1. orthorhombic MgRh₂B [Pmma]: r2SCAN formation enthalpy -0.54 eV atom⁻¹
2. Hg2Cl5 [C2/c]: r²SCAN+rVV10 formation enthalpy -0.69 eV atom⁻¹
3. trigonal ordered SnS₁.₂₅Te₀.₇₅ [P3m1]: r²SCAN+D3(BJ) formation enthalpy -0.34 eV atom⁻¹
4. LuIr4Au [F-43m]: r²SCAN+rVV10 formation enthalpy -0.23 eV atom⁻¹